Simulation summary

1. F-43m CdTe(110) on P213 OsSi(110): r2SCAN+rVV10 with HSE06 band edges valence band offset of CdTe with respect to OsSi -1.34 eV, conduction band offset of CdTe with respect to OsSi -0.839 eV
2. InF3(10-14) (R-3c)/Al2O3(11-23) (R-3c) interface: r2SCAN+rVV10 with HSE06 band edges valence band offset of InF3 with respect to Al2O3 -3.27 eV, conduction band offset of InF3 with respect to Al2O3 -5.03 eV
3. Dy2O3(110) (Ia-3)/ZrO2(110) (Pca2_1) interface: r2SCAN+rVV10 with HSE06 band edges (remark: 4f levels left out) valence band offset of Dy2O3 with respect to ZrO2 -0.17 eV, conduction band offset of Dy2O3 with respect to ZrO2 -0.18 eV
4. Fm-3m Li2S(110) on I-42d ZnSiAs2(110): r2SCAN+rVV10 with HSE06 band edges valence band offset of Li2S with respect to ZnSiAs2 -2.48 eV, conduction band offset of Li2S with respect to ZnSiAs2 0.153 eV